Calculated properties

Calculations on copper-site lithium (5-fold site) in Sr-Cu-In-Sn compound Sr$_{2}$Cu$_{3}$InSn$_{4}$ (P$\bar{4}$m2) (1 in every 12 substituted) with r2SCAN+SOC yield an electronic density of states near the Fermi level (within about 0.4 eV) of 0.313 states/eV per atom.
With r2SCAN, we obtain for Al$_{3}$B$_{3}$N$_{5}$Sb (Cm) (at 2.5 GPa) (remark: doubtful: the k-mesh, or the interpolation on it, may be too coarse) an electronic density of states near the Fermi level (within about 0.4 eV) of 0.145 states/eV per atom.
With HSE06, we obtain for germanium-site arsenic (next to 2 Ge, 4 Hf and 3 Zr) in ordered Hf$_{0.5}$Zr$_{0.5}$Ge (Pmc2$_{1}$) (1 in every 16 substituted) an electronic density of states near the Fermi level (within about 0.4 eV) of 0.260 states/eV per atom.
With PBEsol, we obtain for the molybdenum cobalt germanide MoCoGe (Pnma) an electronic density of states near the Fermi level (within about 0.4 eV) of 0.918 states/eV per atom.
Calculations on phosphorus-site selenium in tungsten phosphide W$_{3}$P (I$\bar{4}$2m) (x_Se = 25%) with r2SCAN+SOC yield an electronic density of states near the Fermi level (within about 0.4 eV) of 0.607 states/eV per atom.
Calculations on ZrTiPt10 (C2/m) with BEEF-vdW yield an electronic density of states near the Fermi level (within about 0.4 eV) of 0.783 states/eV per atom.
Calculations on Ta$_{2}$Nb$_{4}$As$_{3}$Bi$_{3}$ (Cm) with r2SCAN yield an electronic density of states near the Fermi level (within about 0.4 eV) of 0.410 states/eV per atom.
Calculations on a neutral rhodium vacancy in Ir-Rh compound Ir$_{3}$Rh$_{2}$ (I4/mmm) (25-site supercell) with r2SCAN yield an electronic density of states near the Fermi level (within about 0.4 eV) of 1.070 states/eV per atom.